DFT results

With r²SCAN, we obtain for Cu2ZnSiTe3S in Cm a cell volume of 386.7 Å³, a number of formula units Z of 2 and a volume per atom of 24.17 Å³. With r2SCAN+rVV10, we obtain for Mg2SiTe4 in #82 a cell volume (Z = 2) of 450.5 Å³ and a volume per atom of 32.18 Å³. Calculations on HfN5Y4 in #87 with r2SCAN+rVV10 yield a cell volume (20 atoms) of 275.8 Å³. With PBE, we obtain for CaPdPb in Pnma a cell volume (Z = 4) of 293.6 Å³. With PBEsol, we obtain for Zr4PdHg in P4/mmm a cell volume of 123.3 Å³ and a number of formula units Z of 1. Calculations on Ag3KSe4Zr in #215 with LDA yield a cell volume of 251.0 Å³ and a number of formula units Z of 1. With r²SCAN, we obtain for CdGa4O8Sr in #44 a cell volume of 371.0 Å³ and a number of formula units Z of 2. Calculations on NiO in #166 with mBEEF yield a cell volume (hexagonal axes, 6 atoms) of 54.55 Å³ and a volume per atom of 9.091 Å³. Calculations on B2CaLaNi6Pt2 in #191 with PBEsol yield a cell volume of 158.7 Å³ and a number of formula units Z of 1. Calculations on GaIn2O4 in #227 with r²SCAN yield a cell volume of 726.3 Å³ and a number of atoms in the cell of 56. With r²SCAN, we obtain for InGaO3 in Pnma a cell volume (20 atoms) of 246.2 Å³. Calculations on GeK2Se4 in #14 with r2SCAN+rVV10 yield a cell volume of 831.6 Å³, a number of formula units Z of 4 and a volume per atom of 29.70 Å³. Calculations on Mg3RuSc4 in #123 with SOGGA11 yield a cell volume of 185.4 Å³ and a number of formula units Z of 1. Calculations on Al3Co2Ni in #123 with PBEsol yield a cell volume of 68.51 Å³ and a number of atoms in the cell of 6. With r²SCAN, we obtain for Fe4Mn4Ti3Zr in #160 a cell volume (hexagonal axes, 36 atoms) of 507.2 Å³. With rev-vdW-DF2, we obtain for HfPtSSe3 in #8 a cell volume (Z = 2) of 268.9 Å³. Calculations on O6Pb2TiZr in #25 with SevenNet-l3i5 (machine-learned potential) yield a cell volume of 144.7 Å³ and a number of atoms in the cell of 10. Calculations on VPd3Ni2Ge3 in Amm2 with SevenNet-l3i5 (machine-learned potential) (remark: doubtful: it relaxed to a cell whose proportions differ from the given one's by over 8%) yield a cell volume of 256.2 Å³ and a number of atoms in the cell of 18. With GFN1-xTB (tight binding), we obtain for Ga3O6Sc in #8 a cell volume of 215.3 Å³ and a number of atoms in the cell of 20. Calculations on CrMnTe3Zn in #156 with r2SCAN+rVV10 yield a cell volume (Z = 4) of 612.5 Å³. Calculations on LiAu2 in Cmmm with TPSS yield a cell volume (Z = 2) of 104.3 Å³ and a volume per atom of 17.38 Å³. With r²SCAN, we obtain for TaPt2 in Cmcm a cell volume (12 atoms) of 193.4 Å³. Calculations on Ca2O3Ta in #12 with r²SCAN (remark: doubtful: the cells may be in different spin or electronic states, so their differences needn't come from the stated change) yield a cell volume (Z = 2) of 147.6 Å³. With PBEsol, we obtain for Ag2BaGaZn in #107 a cell volume of 224.5 Å³ and a number of formula units Z of 2.